Computed values

LaVO₄ (lanthanum orthovanadate) [#88], pressurized to 1.5 GPa by SCAN+rVV10 => ΔH relative to I41/amd -13.33 meV atom⁻¹